| Compound | Symmetry | Method | ε1 at 633 nm | Optical dielectric constant (imaginary part, 633 nm) |
|---|---|---|---|---|
| orthorhombic PrOs2B2 | Fddd | r²SCAN | 5.7 | 24 |